Calculated properties

[r2SCAN] RbScO2 (R-3m): volume of the unit cell (hexagonal axes) = 175.8 Å³, number of atoms in the cell = 12
[PBE] ZrW2O8 (P213): unit cell volume = 801.2 Å³, number of formula units Z = 4, volume per atom = 18.21 Å³
[PBEsol] rock-salt lead telluride (Fm3̄m): unit cell volume = 266.5 Å³, number of formula units Z = 4
[r2SCAN] BaCo₂O₃ (I4₁/amd): unit-cell volume = 332.4 Å³, number of atoms in the cell = 24
[PBEsol] CaAuHg₃ (I4mm): volume of the conventional unit cell = 239.0 Å³, number of formula units Z = 2, volume per atom = 23.90 Å³
[PBEsol] cubic perovskite cesium calcium chloride: unit cell volume = 153.1 Å³, number of atoms in the cell = 5
[r²SCAN+rVV10] Tb₆DyTe₈ (Fm3̄m): cell volume (Z = 4) = 1837 Å³, volume per atom = 30.62 Å³
[r2SCAN] platinum diantimonide (PtSb₂) (Fm3̄m): unit cell volume = 287.2 Å³, number of formula units Z = 4
[PET-OMAD-S (machine-learned potential)] Co₃NiSi₄ (R3): unit cell volume (hexagonal axes) = 255.5 Å³, number of formula units Z = 3
[r2SCAN] NbAlW₁₀ (P1̄): conventional cell volume (12 atoms) = 191.3 Å³
[PBE] WFe₂ (P6₃/mmc): unit cell volume (12 atoms) = 146.9 Å³
[LDA] Ni3AgInBi (P-6m2): unit cell volume (6 atoms) = 92.60 Å³, volume per atom = 15.43 Å³